First-principles data

Within r2SCAN+U, BiMnO$_{6}$Sb [P-31c, No. 163] is found to have a valence-band separation E$_{v1}$ − E$_{v2}$ within the VBM spin channel of 0.29 eV.

Within r2SCAN meta-GGA, GeMgZn [Pnma, No. 62] is found to have a shortest Zn–Ge bond length of 2.53 Å and a shortest Mg–Ge bond length of 2.72 Å.

Within r2SCAN meta-GGA, Au$_{6}$Sc$_{2}$Y [C2/m, No. 12] is found to have a mean atomic volume of 19.3 Å^3/atom.

S$_{\mathrm{i}}$ in InLaS$_{3}$ [Pnma, No. 62] (under the most favorable growth conditions for the defect) was studied in r2SCAN with HSE06 band edges, where its ΔH$_{f}$ (E$_{F}$ = E$_{VBM}$ + E$_{g}$/2) equals 1.94 eV.

RbLiMoO4 [P31c] (+0.5% biaxial strain in the (0001) plane) was studied in HSE06 hybrid DFT, where its mean atomic volume equals 18.6 Å^3/atom.

Al$_{2}$CuMn [I4/mmm, No. 139] (double counting: fixed, bands: r2scan, kelvin: 600) was studied in r2SCAN+DMFT at 600 K with a fixed double counting, paramagnetic, where its DMFT bandgap E$_{g}$ in the PM phase equals 0.0 eV, its largest long-lived local moment along one axis in paramagnetic DMFT equals 1.67 Bohr magnetons and its largest DMFT instantaneous on-site magnetic moment (z component) equals 2.37 Bohr magnetons.

AlF$_{6}$In [C2/m, No. 12] was studied in r2SCAN+rVV10, where its In 5s PDOS per atom integrated over occupied states equals 0.4, its indium 5s band centre (filled states only, valence band top at zero) equals -4.39 eV, its In 5p PDOS per atom integrated over occupied states equals 0.5, its indium 5p band centre (filled states only, valence band top at zero) equals -2.74 eV, its Al 3p PDOS per atom integrated over occupied states equals 0.5 and its aluminum 3p band centre (filled states only, valence band top at zero) equals -2.89 eV.

Within r2SCAN with HSE06 band edges, V$_{\mathrm{Ca}}$ in Ca$_{5}$O$_{6}$Zn [C2/m, No. 12] (site 2a: 0 0 0) (remark: further charges may be stable) is found to have a transition level ε(−/2−) measured from the VBM of 1.12 eV and a transition level ε(−/2−) measured down from the CBM of 4.02 eV.

N$_{\mathrm{Se}}$ in skippenite (Bi$_{2}$Se$_{2}$Te) [R-3m, No. 166] (under the most favorable growth conditions for the defect) was studied in r2SCAN+rVV10 with HSE06 band edges, where its ΔH$_{f}$ (E$_{F}$ = E$_{VBM}$ + E$_{g}$/2) equals 2.93 eV.

Cu$_{2}$HfNi [Pmn2$_{1}$, No. 31] was studied in HSE06 hybrid DFT, where its calculated bandgap energy equals 0.00 eV.

lanthanum hexaboride [Pm-3m, No. 221] was studied in vdW-DF-cx, where its calculated bandgap energy equals 0.00 eV.

Within r2SCAN meta-GGA, Al$_{2}$CuFeIr$_{2}$Ti$_{2}$ [P-4m2, No. 115] is found to have an average Bader volume per Ti atom of 9.0 Å^3, an average Bader volume per Fe atom of 14.1 Å^3, an average Bader volume per Ir atom of 25.8 Å^3, an average Bader volume per Cu atom of 14.0 Å^3 and an average Bader volume per Al atom of 5.9 Å^3.

Within r2SCAN meta-GGA, Ga$_{2}$O$_{7}$PbSb$_{2}$ [R32, No. 155] is found to have an energy separation between the two highest valence bands of 0.88 eV.

Within r2SCAN + spin-orbit coupling, valence-band holes in AgBiSr [P6$_{3}$/mmc, No. 194] (remark: The undoped crystal's own electrons and holes change the coefficient by 10 μV/K or more up to 10¹⁹ per cm³ at 300 K, up to 10²⁰ at 600 K and up to 10²⁰ at 900 K, and the second set's often at heavier doping and lower temperature too. Those values, of which some even have their sign reversed, hang on the overlap, and on giving electrons and holes the same relaxation time. r2SCAN can close a real gap) is found to have a peak τ-scaled power factor σS²/τ at 300 K of 1.8 ×10¹⁰ W/(m K² s), a peak τ-scaled power factor σS²/τ at 600 K of 4.1 ×10¹⁰ W/(m K² s) and a peak τ-scaled power factor σS²/τ at 900 K of 8.9 ×10¹⁰ W/(m K² s).

Sn$_{\mathrm{Sb}}$ in chalcopyrite MgSb$_{2}$Sn (under the most favorable growth conditions for the defect) was studied in r2SCAN+rVV10 with HSE06 band edges, where its formation energy E$_{f}$ of the defect with charge +1 for a Fermi level at the top of the valence band equals 1.29 eV, its formation energy E$_{f}$ of the defect with charge 0 for a Fermi level at the top of the valence band equals 1.05 eV and its formation energy E$_{f}$ of the defect with charge -1 for a Fermi level at the top of the valence band equals 1.44 eV.

C$_{14}$H$_{10}$O$_{2}$N$_{2}$Cl$_{2}$ [P-1, No. 2] was studied in r2SCAN+rVV10, where its unsigned quadrupole coupling constant (QCC) of N equals 4.54 MHz, its position of the highest-frequency peak in the nitrogen NQR spectrum equals 4.47 MHz, its V$_{zz}$(Cl) equals 35.7 ×10²¹ V/m², its η of the EFG at Cl equals 0.15, its unsigned quadrupole coupling constant (QCC) of Cl equals 70.6 MHz and its position of the highest-frequency peak in the chlorine NQR spectrum equals 35.4 MHz.